| Crystal | Symmetry | Functional | Cell volume (6 atoms) [Å³] |
|---|---|---|---|
| trigonal Nb4CN | P-3m1, trigonal | SevenNet-l3i5 (machine-learned potential) | 85.03 |